{"formula": "orthorhombic Mo1 Se8 Sn2 W1", "sg": "Imm2", "xc": "rev-vdW-DF2", "unit cell volume [Å³]": 552.9, "number of formula units Z": 2, "volume per atom [Å³]": 23.04}
{"formula": "trigonal lithium iodide (LiI)", "sg": "P-3m1", "xc": "HSE06+D3", "unit cell volume [Å³]": 130.2, "number of atoms in the cell": 4}
{"formula": "Nb3Co2Ga3", "sg": "P-62m", "xc": "DFT (r2SCAN)", "volume of the unit cell [Å³]": 121.0, "number of atoms in the cell": 8, "volume per atom [Å³]": 15.12}
{"formula": "trigonal Ir1 Li1 S2", "sg": "P-3m1", "xc": "DFT (PBEsol)", "volume of the unit cell [Å³]": 62.54, "number of formula units Z": 1}
{"formula": "orthorhombic ordered Hg0.4Zn0.6S", "sg": "Imm2", "xc": "DFT (PBEsol)", "cell volume V [Å³]": 428.4, "number of atoms in the cell": 20, "volume per atom [Å³]": 21.42}
{"formula": "PtBi2", "sg": "P31m", "xc": "r2SCAN+rVV10", "unit cell volume (9 atoms) [Å³]": 233.9}
{"formula": "Cs5Zr2Br2F11", "sg": "C2/m", "xc": "DFT (r2SCAN)", "unit-cell volume (Z = 2) [Å³]": 1094, "volume per atom [Å³]": 27.35}
{"formula": "Sc4InN5", "sg": "I4/m", "xc": "PET-OMat-S+D3(BJ) (machine-learned potential)", "unit cell volume (20 atoms) [Å³]": 230.4}
{"formula": "monoclinic zirconium trisulphide (ZrS3)", "sg": "P2_1/m", "xc": "rev-vdW-DF2", "unit cell volume [Å³]": 165.7, "number of atoms in the cell": 8}
{"formula": "cubic cadmium monoxide (CdO)", "sg": "F-43m", "xc": "SCAN", "volume of the conventional unit cell [Å³]": 131.1, "number of formula units Z": 4}
{"formula": "CuInTe2", "sg": "Pmn21", "xc": "hybrid DFT (HSE06)", "cell volume [Å³]": 245.3, "number of atoms in the cell": 8, "volume per atom [Å³]": 30.66}
{"formula": "hexagonal Co3 Ga1 Ge2", "sg": "P6/mmm", "xc": "DFT (r2SCAN)", "volume of the conventional unit cell (6 atoms) [Å³]": 82.38}